First-principles data

| crystal | symmetry | functional | result |
|---|---|---|---|
| CaP3 | C2/m | r²SCAN | P 3p electron count per atom (filled states) 3.8; DOS-weighted average of E − E_VBM over occupied P 3p states -3.63 eV |
| TiPaLiSe4 | Imma | r²SCAN+rVV10 | Pa 6d electron count per atom (filled states) 2.6; Pa 5f electron count per atom (filled states) 1.7; protactinium 5f band centre (filled states only, Fermi level at zero) -1.79 eV; Ti 3d electron count per atom (filled states) 2.7; titanium 3d band centre (filled states only, Fermi level at zero) -2.03 eV; Se 4p electron count per atom (filled states) 4.6 |
| YCsSiS4 | P2_1 | r²SCAN+rVV10 | Cs 5p electron count per atom (filled states) 6.0; DOS-weighted average of E − E_VBM over occupied Cs 5p states -7.31 eV; Y 4d electron count per atom (filled states) 1.7; Si 3p electron count per atom (filled states) 2.2; S 3p electron count per atom (filled states) 4.8; DOS-weighted average of E − E_VBM over occupied S 3p states -1.76 eV |
| TlBa4SbO8 | Cmmm | r²SCAN | Sb 5s electron count per atom (filled states) 0.7; DOS-weighted average of E − E_VBM over occupied Sb 5s states -7.37 eV; Sb 5p electron count per atom (filled states) 1.1; DOS-weighted average of E − E_VBM over occupied Sb 5p states -4.03 eV; O 2p electron count per atom (filled states) 5.2; DOS-weighted average of E − E_VBM over occupied O 2p states -1.57 eV |
| Pm2LaCs3S6 | C2/m | r²SCAN+rVV10 | Cs 5p electron count per atom (filled states) 6.0; DOS-weighted average of E − E_VBM over occupied Cs 5p states -7.71 eV; La 5d electron count per atom (filled states) 1.7; La 4f electron count per atom (filled states) 0.2; DOS-weighted average of E − E_VBM over occupied La 4f states -0.64 eV; Pm 5d electron count per atom (filled states) 1.8 |
| InMoV2 | P4/mmm | r²SCAN | V 3d electron count per atom (filled states) 3.9; vanadium 3d band centre (filled states only, Fermi level at zero) -1.77 eV; Mo 4d electron count per atom (filled states) 5.4; molybdenum 4d band centre (filled states only, Fermi level at zero) -2.47 eV; In 5s electron count per atom (filled states) 1.1; indium 5s band centre (filled states only, Fermi level at zero) -6.48 eV |
| GaCu2Rh5B2 | P4/mbm | r²SCAN | Ga 4p electron count per atom (filled states) 2.2; gallium 4p band centre (filled states only, Fermi level at zero) -3.93 eV; B 2p electron count per atom (filled states) 2.3; boron 2p band centre (filled states only, Fermi level at zero) -4.73 eV |
| NaLiFeI5 | C2/c | r²SCAN+U+rVV10 | Fe 3d electron count per atom (filled states) 6.1; DOS-weighted average of E − E_VBM over occupied Fe 3d states -5.78 eV; I 5p electron count per atom (filled states) 5.5; DOS-weighted average of E − E_VBM over occupied I 5p states -1.72 eV |
| CoNb3P6O24 | P1 | r²SCAN+U | O 2p electron count per atom (filled states) 5.0; DOS-weighted average of E − E_VBM over occupied O 2p states -2.96 eV |
| C17H13AgClN3S | P-1 | r²SCAN+rVV10 | Ag 4d electron count per atom (filled states) 9.7; DOS-weighted average of E − E_VBM over occupied Ag 4d states -2.52 eV; C 2p electron count per atom (filled states) 2.8; DOS-weighted average of E − E_VBM over occupied C 2p states -5.09 eV; N 2p electron count per atom (filled states) 3.1; DOS-weighted average of E − E_VBM over occupied N 2p states -5.55 eV |
| Ir2Ca2Ge2B | C2/m | r²SCAN | B 2p electron count per atom (filled states) 2.6; boron 2p band centre (filled states only, Fermi level at zero) -3.81 eV |
| AlIr2Y2 | C2/c | r²SCAN | Y 4d electron count per atom (filled states) 2.0; yttrium 4d band centre (filled states only, Fermi level at zero) -2.76 eV; Ir 5d electron count per atom (filled states) 8.1; iridium 5d band centre (filled states only, Fermi level at zero) -2.85 eV; Al 3p electron count per atom (filled states) 2.2; aluminum 3p band centre (filled states only, Fermi level at zero) -3.19 eV |
| Ca3BCNCl2 | Pnma | r²SCAN | B 2p electron count per atom (filled states) 2.1; DOS-weighted average of E − E_VBM over occupied B 2p states -4.19 eV; C 2p electron count per atom (filled states) 4.0; DOS-weighted average of E − E_VBM over occupied C 2p states -1.32 eV; N 2p electron count per atom (filled states) 4.5; DOS-weighted average of E − E_VBM over occupied N 2p states -2.74 eV |
| SrLi3P2 | C2/m | r²SCAN | P 3p electron count per atom (filled states) 4.7; DOS-weighted average of E − E_VBM over occupied P 3p states -2.23 eV |
| Zr2BeCaN4 | Cmcm | r²SCAN | Zr 4d electron count per atom (filled states) 2.1; DOS-weighted average of E − E_VBM over occupied Zr 4d states -3.04 eV; N 2p electron count per atom (filled states) 4.3; DOS-weighted average of E − E_VBM over occupied N 2p states -2.35 eV |
| InBeKF4 | P2_1/m | r²SCAN+rVV10 | K 3p electron count per atom (filled states) 6.0; DOS-weighted average of E − E_VBM over occupied K 3p states -13.65 eV; In 5s electron count per atom (filled states) 1.5; DOS-weighted average of E − E_VBM over occupied In 5s states -3.33 eV; In 5p electron count per atom (filled states) 0.8; DOS-weighted average of E − E_VBM over occupied In 5p states -4.27 eV |
| BiCuSe3 | C2/m | r²SCAN+rVV10 | Bi 6s electron count per atom (filled states) 2.0; bismuth 6s band centre (filled states only, Fermi level at zero) -11.06 eV; Bi 6p electron count per atom (filled states) 2.3; Cu 3d electron count per atom (filled states) 9.6; copper 3d band centre (filled states only, Fermi level at zero) -3.00 eV; Se 4p electron count per atom (filled states) 4.5 |
| stannite-type ZnCu2SiTe4 | - | r²SCAN+rVV10 | Cu 3d electron count per atom (filled states) 9.8; DOS-weighted average of E − E_VBM over occupied Cu 3d states -2.50 eV; Zn 3d electron count per atom (filled states) 10; DOS-weighted average of E − E_VBM over occupied Zn 3d states -7.65 eV; Si 3p electron count per atom (filled states) 2.5; Te 5s electron count per atom (filled states) 1.8 |
| CaBi3 | Cmcm | r²SCAN+rVV10 | Bi 6s electron count per atom (filled states) 1.9; bismuth 6s band centre (filled states only, Fermi level at zero) -10.91 eV; Bi 6p electron count per atom (filled states) 3.5; bismuth 6p band centre (filled states only, Fermi level at zero) -2.62 eV |
| Bi2SnK2 | C2/m | r²SCAN+rVV10 | Bi 6s electron count per atom (filled states) 1.8; bismuth 6s band centre (filled states only, Fermi level at zero) -10.75 eV; Bi 6p electron count per atom (filled states) 3.7; bismuth 6p band centre (filled states only, Fermi level at zero) -2.09 eV |
| AlCuPdZr | F-43m | r²SCAN | Zr 4d electron count per atom (filled states) 3.2; zirconium 4d band centre (filled states only, Fermi level at zero) -2.56 eV; Pd 4d electron count per atom (filled states) 9.2; palladium 4d band centre (filled states only, Fermi level at zero) -3.84 eV; Cu 3d electron count per atom (filled states) 9.7; copper 3d band centre (filled states only, Fermi level at zero) -3.27 eV |
| letovicite (N3H13S2O8) | - | r²SCAN+rVV10 | N 2p electron count per atom (filled states) 4.2; DOS-weighted average of E − E_VBM over occupied N 2p states -6.66 eV; H 1s electron count per atom (filled states) 0.5; DOS-weighted average of E − E_VBM over occupied H 1s states -6.89 eV; S 3p electron count per atom (filled states) 1.2; DOS-weighted average of E − E_VBM over occupied S 3p states -5.67 eV |
| Sn3AgSc2 | C2/c | r²SCAN | Sn 5p electron count per atom (filled states) 2.9; tin 5p band centre (filled states only, Fermi level at zero) -2.80 eV |
| SrMg2As2 | P-3m1 | r²SCAN+rVV10 | As 4s electron count per atom (filled states) 1.8; DOS-weighted average of E − E_VBM over occupied As 4s states -9.85 eV; As 4p electron count per atom (filled states) 5.0; DOS-weighted average of E − E_VBM over occupied As 4p states -1.70 eV |